First-principles data

We ran HSE06+BSE on GaY3O6 (#36) (ε_biax = -1% in the (001) plane) and found that its index of refraction at 589 nm (excitons included) is 2.053.
When Ta2EuO6 (#62) is calculated with r2SCAN, the Vzz(Eu) is 13.7 ×10²¹ V/m², the Eu-site field-gradient asymmetry parameter is 0.01, the magnitude of the Eu quadrupole coupling constant is 299 MHz, the highest nuclear quadrupole resonance frequency of europium is 89.6 MHz, the Vzz(Ta) is -11.2 ×10²¹ V/m² and the Ta-site field-gradient asymmetry parameter is 0.46.
When CoMn2P3O12 (#2) is calculated with r2SCAN+U, the onset of opposite-spin states below the top of the valence band is 0.03 eV and the opposite-spin conduction band edge above the CBM is 0.02 eV.
When I-42m Cu2CdSnS4(001) on Pnma BaH2(100) is calculated with r2SCAN+rVV10, the work of separation is 0.905 J m⁻², the d_min (film–substrate) is 1.60 Å and the interfacial dipole is 1.02 eV.
We ran r2SCAN+rVV10 on AgB4O6F (#5) and found that its phonon contribution to the Helmholtz free energy (T = 50 K) is 116 meV per atom, its phonon contribution to the Helmholtz free energy (T = 100 K) is 114 meV per atom, its phonon contribution to the Helmholtz free energy (T = 200 K) is 106 meV per atom, its phonon contribution to the Helmholtz free energy (T = 298 K) is 92 meV per atom, its phonon contribution to the Helmholtz free energy (T = 600 K) is 23 meV per atom and its phonon contribution to the Helmholtz free energy (T = 1000 K) is -116 meV per atom.
We ran r2SCAN+rVV10 on Np2LaRb3Te6 (#12) and found that its energy above the convex hull is 1 meV per atom, its E_coh is 4.17 eV atom⁻¹ and its calculated density is 5.75 g/cm3.
We ran r2SCAN and r2SCAN+rVV10 on SrYAgSe3 (Cmcm) and found that its frequency of the highest polar LO mode is 221 cm^-1.
We ran r2SCAN+rVV10 on non-crystalline Si0.59Sr0.33Ca0.08Ox (remark: a learned potential made the glass) and found that its mass density (ρ) is 3.27 g/cm3.
We ran HSE06 on Cd2NaRbP2 (#99) (keeping the RbNaMg2P2 lattice) and found that its calculated smallest valence-to-conduction band gap at the same k-point is 0.948 eV.
When Ti2ZrTe4 (#12) is calculated with r2SCAN+rVV10, the magnitude of the Ti quadrupole coupling constant is 16.5 MHz and the highest nuclear quadrupole resonance frequency of titanium is 3.44 MHz.
We ran r2SCAN+rVV10 shifted to the HSE06 gap on Ce3LaK4S8 (#166) and found that its n(0) is 2.00, its clamped-ion dielectric permittivity ε(∞) is 4.01, its RI at 589 nm is 2.06, its long-wavelength refractive-index anisotropy is 0.104, its Δn(589 nm) is 0.122 and its Abbe number is 22.
We ran r2SCAN on Pt5CoSc6 (#65) and found that its maximum ρλ over the transport axes is 19.3 ×10⁻¹⁶ Ω m².